Ce2Ga3Sn3 [Pmmm] | r²SCAN | ΔEf: -0.53 eV atom⁻¹
LuSi contact on Si (111) | r²SCAN | interfacial energy γ: 0.972 J/m^2
tetragonal Ga2Ru3Ti [P4/mmm, No. 123] | r²SCAN (remark: metallic, and in good metals electrons carry most of the heat) | B/G: 2.06 | P-wave velocity VP: 6.18 km/s | transverse sound velocity: 3.35 km/s | average elastic wave velocity vm: 3.74 km/s | θD: 464 K | minimum lattice thermal conductivity κ_min: 1.2 W m⁻¹ K⁻¹
K2EuF6 [Immm], at 300 K | r²SCAN | a-axis lattice thermal conductivity: 3.1 W m⁻¹ K⁻¹ | κL,b: 1.8 W m⁻¹ K⁻¹ | lattice thermal conductivity along [001]: 1.5 W m⁻¹ K⁻¹
monoclinic SrNb2O6 (010) covered by orthorhombic perovskite BaTiO3 (010) | r²SCAN+rVV10 | work of separation per unit area: 2.06 J/m^2 | shortest distance across the interface: 1.93 Å | interfacial dipole: -0.0801 eV
monoclinic Al3As4Ga [P2/m, No. 10] | HSE | calculated energy band gap: 0.00 eV; vs lab value: Ga0.25Al0.75As (alloy, F-43m): band gap 2.0 eV (300 K, indirect, Schottky barrier photoresponse)
rhombohedral Co10Ge3O16 [R-3m, No. 166] | r²SCAN+U | rms vibrational amplitude of cobalt along a single axis at T = 0 K: 0.040 Å | rms vibrational amplitude of germanium along a single axis at T = 0 K: 0.033 Å | rms vibrational amplitude of oxygen along a single axis at T = 0 K: 0.053 Å
orthorhombic CuHoPbSe3 [Pnma, No. 62] | r²SCAN | principal EFG component Vzz at the Pb site: -6.22 ×10²¹ V/m² | ηQ(Pb): 0.10 | principal EFG component Vzz at the Cu site: -1.34 ×10²¹ V/m² | ηQ(Cu): 0.28 | magnitude of the Cu quadrupole coupling constant: 7.13 MHz | highest ν_NQR(Cu): 3.61 MHz
tetragonal Au4Mg2Rh [I4/mmm, No. 139] | r²SCAN | energy width ΔE of the hyperbolic window: 0.00 eV | average interband contribution to Im(ε) in the 800–2500 nm range: 35
Cu2Ag2Au3Zn4 [P-3m1] | r²SCAN (remark: elastically unstable) | second-order elastic constant C11: 162 GPa | second-order elastic constant C12: 113 GPa | second-order elastic constant C13: 87.0 GPa | second-order elastic constant C33: 152 GPa | second-order elastic constant C44: 7.5 GPa | second-order elastic constant C14: -23.1 GPa
tetragonal SnO2 (100) covered by rhombohedral BiFeO3 (11-20) | r²SCAN+rVV10 | shortest distance across the interface: 1.96 Å
trigonal GaHKP [P3m1, No. 156], temperature: 300 K | r²SCAN | phonon thermal conductivity (κph): 4.7 W m⁻¹ K⁻¹ | monoisotopic lattice thermal conductivity: 4.8 W m⁻¹ K⁻¹ | lattice thermal conductivity of a polycrystal with 100 nm grains: 3.7 W m⁻¹ K⁻¹ | lattice thermal diffusivity (D_lat): 3.0 mm²/s | isochoric volumetric heat capacity: 1.57 MJ/(m³ K) | heat-capacity-weighted anharmonic phonon linewidth as a percentage of frequency: 2.0
orthorhombic GeO2SSr [Cmcm, No. 63] | HSE | calculated minimum direct band gap: 4.21 eV | calculated fundamental gap including spin–orbit effects: 4.20 eV
La15GdO24 [C2], at 300 K | r²SCAN | cutoff frequency for 50% of the phonon heat transport: 46 cm^-1 | cutoff frequency for 90% of the phonon heat transport: 100 cm^-1
tetragonal Cu2La2Sc [P4/mbm, No. 127] | r²SCAN | interband part of Im ε(ω) at a photon energy of 0.5 eV: 100 | interband part of Im ε(ω) at a photon energy of 0.75 eV: 73 | interband part of Im ε(ω) at a photon energy of 1 eV: 50 | interband part of Im ε(ω) at a photon energy of 1.25 eV: 37 | interband part of Im ε(ω) at a photon energy of 1.5 eV: 20 | interband part of Im ε(ω) at a photon energy of 2 eV: 9.9
orthorhombic Sb2Se5 [Ama2, No. 40] | r²SCAN+rVV10 | G: 7 GPa | Young's modulus E: 17 GPa
rhombohedral AsGe3La8Te4 [R-3m, No. 166] | r²SCAN+rVV10 | ΔEf: -1.61 eV atom⁻¹
rhombohedral AlIn4PSb4 [R3m, No. 160] | SevenNet-l3i5 (machine-learned potential) | lowest zone-centre optic mode frequency (negative when imaginary): 22.41 cm^-1
cubic Hg3S4Zn [P-43m, No. 215] | r²SCAN+rVV10 | B/G: 3.94 | P-wave velocity VP: 3.58 km/s | transverse sound velocity: 1.56 km/s | average elastic wave velocity vm: 1.76 km/s | θD: 182 K | minimum lattice thermal conductivity κ_min: 0.45 W m⁻¹ K⁻¹
W3Ru [Pm-3n] | r²SCAN | ρ: 17.55 g/cc | average nearest-neighbor distance: 2.564 Å | unit-cell parameter a: 4.980 Å | average of the 14 shortest interatomic distances from the W site: 2.894 Å
orthorhombic C4IrSc3 [Immm, No. 71] | r²SCAN + SOC (remark: The undoped crystal's own electrons and holes change the coefficient by 10 μV/K or more up to 10²¹ per cm³ at 300 K, up to 10²¹ at 600 K and up to 10²¹ at 900 K, and the second set's often at heavier doping and lower temperature too. Those values hang on the overlap, and on giving electrons and holes the same relaxation time. r2SCAN can close a real gap) | intrinsic carrier density at room temperature: 3.9e+21 cm⁻³ | intrinsic carrier density at 600 K: 4e+21 cm⁻³ | intrinsic carrier density at 900 K: 4.1e+21 cm⁻³
trigonal Al8LaSr3 [P3m1, No. 156] | r²SCAN | plasma energy: 3.73 eV | square root of the mean-square Fermi velocity: 4.96 ×10⁵ m/s | ρλ: 18.8 ×10⁻¹⁶ Ω m² | ωp,min: 3.60 eV | ωp,max: 3.80 eV | product of resistivity and electron mean free path along the most favourable axis: 18.1 ×10⁻¹⁶ Ω m²
BaCoS2O8 [R-3], neutral Co vacancy, 48-atom cell | r²SCAN | avg. 1NN radial relaxation around the defect (+ outward, − inward): 0.095 Å | max. displacement of host atoms: 0.130 Å
trigonal BiBr6CdK [P312, No. 149] | TM | ΔEf: -1.21 eV atom⁻¹